Calculated properties

compound, symmetry, system, functional, result
LaRuGe2, R-3m, -, PBEsol+DMFT, largest long-lived d-shell local moment in the paramagnetic state 0.111 μB; maximum equal-time d-shell moment 1.483 μB; quasiparticle mass enhancement 1.098
BaMgNi5P2, P4/mmm, -, PBEsol+DMFT, largest long-lived d-shell local moment in the paramagnetic state 0.105 μB; maximum equal-time d-shell moment 0.973 μB; quasiparticle mass enhancement 1.373
Fe3Pt, Pm-3n, "Au on the Pt site (Au_Pt), 1 in 8", PBEsol+DMFT, largest long-lived d-shell local moment in the paramagnetic state 2.288 μB; maximum equal-time d-shell moment 2.626 μB
MnCoSn, Cmcm, -, PBEsol+DMFT, largest long-lived d-shell local moment in the paramagnetic state 3.415 μB; maximum equal-time d-shell moment 3.585 μB
Zr4FeNiSb2, Pm, on the lattice of Zr4FeNiAs2, PBEsol+DMFT, largest long-lived d-shell local moment in the paramagnetic state 0.281 μB; maximum equal-time d-shell moment 1.756 μB; quasiparticle mass enhancement 1.133
V4N3, I4/mmm, "Ti on the vanadium site (Ti_V) (5-fold site), 1 in 20", PBEsol+DMFT, largest long-lived d-shell local moment in the paramagnetic state 0.368 μB; maximum equal-time d-shell moment 1.819 μB
CrI2, Cmc21, -, PBEsol+DMFT, largest long-lived d-shell local moment in the paramagnetic state 4.084 μB; maximum equal-time d-shell moment 4.149 μB
Ca2RhPt3, R-3m, +2.25% shear strain between [1-100] and [0001], PBEsol+DMFT, largest long-lived d-shell local moment in the paramagnetic state 0.056 μB; maximum equal-time d-shell moment 1.124 μB; quasiparticle mass enhancement 1.056
NbSeS, R3m, 1 + 1 superlattice, PBEsol+DMFT, largest long-lived d-shell local moment in the paramagnetic state 0.183 μB; maximum equal-time d-shell moment 1.692 μB; quasiparticle mass enhancement 1.127
TaVCo6, Pmm2, -, PBEsol+DMFT, largest long-lived d-shell local moment in the paramagnetic state 0.399 μB; maximum equal-time d-shell moment 1.904 μB; quasiparticle mass enhancement 1.660
CaFeO2, P4/mmm, -, PBEsol+DMFT, largest long-lived d-shell local moment in the paramagnetic state 3.762 μB; maximum equal-time d-shell moment 3.810 μB
TaNb6MoC4, P3m1, -, PBEsol+DMFT, largest long-lived d-shell local moment in the paramagnetic state 0.104 μB; maximum equal-time d-shell moment 1.746 μB
VCdI4, C2/m, "free-standing 2D crystal, 1 layer", PBEsol+DMFT, largest long-lived d-shell local moment in the paramagnetic state 3.029 μB; maximum equal-time d-shell moment 3.121 μB
Mn5Ga, Cmmm, -, PBEsol+DMFT, largest long-lived d-shell local moment in the paramagnetic state 2.772 μB; maximum equal-time d-shell moment 3.120 μB
LiPd2Ni9, P-3m1, on the lattice of LiPd2Cu9, PBEsol+DMFT, largest long-lived d-shell local moment in the paramagnetic state 0.492 μB; maximum equal-time d-shell moment 1.041 μB; quasiparticle mass enhancement 3.157
Y2NiO4, I4/mmm, on the lattice of La2NiO4, PBEsol+DMFT, largest long-lived d-shell local moment in the paramagnetic state 1.833 μB; maximum equal-time d-shell moment 1.884 μB